compound & space group & system & theory & remark & magnetic moment per atom [μ_B/atom] \\
\hline
TlBiSnO6 & P312 & - & DFT (r2SCAN) & - & 0.00 \\
CsMnIrH6 & P3m1 & - & DFT (r2SCAN) & the magnetic order is undecided & 0.56 \\
CsCuAlF6 & Imma & - & DFT (r2SCAN) & - & 0.00 \\
KMnW2O8 & C2/m & - & r²SCAN+U & - & 0.00 \\
Ag2Au3 & P4/m & - & DFT (PBEsol) & - & 0.00 \\
SmTaO4 & P2/c & - & DFT (r2SCAN) & 4f moments left out & 0.00 \\
Na2CdAcF8 & Pmmm & - & DFT (r2SCAN) & - & 0.08 \\
YBi3O6 & R3 & - & SCAN & - & 0.00 \\
ScNi8In3 & P3m1 & - & DFT (r2SCAN) & - & 0.13 \\
Ti15CrGa8 & P-6m2 & - & DFT (r2SCAN) & - & 0.06 \\
LaMnFeCrN4 & I-4 & - & DFT (r2SCAN) & - & 0.25 \\
PtNi2Cu3 & Cm & (010) surface, 6.5 Å film & DFT (r2SCAN) & - & 0.25 \\
Cu2WMoO8 & P1 & - & DFT (r2SCAN) & - & 0.00 \\
LiMo6Cl13 & P-1 & - & r²SCAN+U & - & 0.00 \\
Cr2TiO4 & I41/amd & - & r²SCAN+U & - & 0.00 \\
α-manganese molybdate & - & - & r²SCAN+U & in its own antiferromagnetic order & 0.00 \\
RbHgNpTe3 & Cmcm & - & r²SCAN+rVV10 & - & 0.67 \\
Tl2OsCl6 & C2/m & - & r²SCAN+rVV10 & - & 0.00 \\
MnCo4Ga3 & R-3m & - & r²SCAN+rVV10 & - & 0.72 \\
ScNiZn & Cmcm & - & DFT (r2SCAN) & - & 0.00 \\
AmS3 & P21/m & - & r²SCAN+rVV10 & - & 0.00 \\
Ca2Mn3As2O2 & I-4m2 & - & SOGGA & - & 0.41 \\
β-NiMn & - & (001) biaxial strain, ε = +0.5% & hybrid DFT (HSE06) & - & 2.50 \\
BaMgO2 & P3121 & - & DFT (r2SCAN) & - & 0.00 \\
Co2PtNi & Pmma & under an applied pressure of 8 GPa & DFT (PBEsol) & - & 1.05 \\
Zr3O3N2 & Cmcm & - & hybrid DFT (HSE06) & - & 0.00 \\
CrV5O12 & C2 & - & r²SCAN+U & - & 0.39 \\
CaNiO3 & Pm-3m & - & HSE12s & doubtful & 0.00 \\
Ba4RuO6 & R-3c & - & DFT (r2SCAN) & - & 0.00 \\
Tm2PdPtSb2 & P-4m2 & 1 + 1 superlattice & HSE12 & doubtful: the cells may be in different spin or electronic states, so their differences needn't come from the stated change & 0.67 \\
ZnHfTe & P4/nmm & - & DFT (PBEsol) & - & 0.00 \\
Sc6CoAl3 & P21/m & - & DFT (r2SCAN) & - & 0.00 \\